Sr2ErRuO6 double perovskite, (11-3) facet by r2SCAN (remark: perhaps lowered by a distortion) -> surface energy γ 1.32 J/m^2
Zr24RuW7N48 in Cm, (110) facet by r2SCAN (remark: may be polar) -> surface energy γ 1.77 J/m^2
Li2In3Ge3 in Imm2, (031) facet by r2SCAN -> surface energy γ 0.69 J/m^2
Zr3SnO8 in P-43m, (211) facet by PBEsol -> surface energy γ 1.30 J/m^2
Mn4FeNi5 in C2/m, (100) surface, 11.5 Å film by HSEsol (remark: doubtful: it includes the strain energy of another functional's geometry) -> surface energy γ 2.09 J/m^2
AsS3 in I213, (110) surface by r2SCAN+rVV10 -> surface energy γ 0.37 J/m^2
AgCuIn2Te2Se2 in C2, (20-1) facet by r2SCAN+rVV10 -> surface energy γ 0.43 J/m^2
KZnSb in P63/mmc, (11-24) surface by r2SCAN -> surface energy γ 0.41 J/m^2
Mg15AlSi15BAs24P8 in P1, (110) facet by r2SCAN (remark: may be polar) -> surface energy γ 0.76 J/m^2
KLaTe2 in R-3m, (10-14) surface by r2SCAN+rVV10 -> surface energy γ 0.40 J/m^2
Fe3Zn10 in Fmm2, (111) facet by r2SCAN -> surface energy γ 1.26 J/m^2
SrCrP2O7 in P21/c, (001) facet, top layer O, then Sr by r2SCAN+U -> surface energy γ 0.91 J/m^2
BaAgTeF in P4/nmm, (102) surface by r2SCAN+rVV10 -> surface energy γ 0.51 J/m^2
Fe5O8 in C2/m, (100) facet, top layer Fe, then 2 O by r2SCAN -> surface energy γ 0.97 J/m^2
cubic perovskite potassium trifluoromanganate, (210) facet, top layer a half-occupied layer of KF, then MnF2 by r2SCAN+U -> surface energy γ 0.63 J/m^2
Hf6RuSb2 in P-62m, (11-21) surface by r2SCAN -> surface energy γ 1.66 J/m^2
Fe2Pd6Cu in Fmmm, (100) surface by r2SCAN -> surface energy γ 1.78 J/m^2
Sc6CN2 in C2/m, (001) facet, top layer Sc, then N, Sc, Sc and C by r2SCAN -> surface energy γ 1.97 J/m^2
Na13Cd2 in P-1, (101) facet by r2SCAN+rVV10 -> surface energy γ 0.28 J/m^2
HfNb2Mo in Fm-3m, (310) surface by r2SCAN -> surface energy γ 2.28 J/m^2
Ba2W3O10 in C2/m, (100) facet, top layer a half-occupied layer of O, then O by r2SCAN+U -> surface energy γ 0.68 J/m^2
NbNi6Al in P63/mmc, (0001) surface, no spin by r2SCAN -> surface energy γ 2.37 J/m^2
FeWN2 in P63/mmc, (10-13) facet by r2SCAN (remark: perhaps lowered by a distortion) -> surface energy γ 2.12 J/m^2
ThP2 in Pnma, (102) facet, top layer a half-occupied layer of P, then P by r2SCAN -> surface energy γ 0.72 J/m^2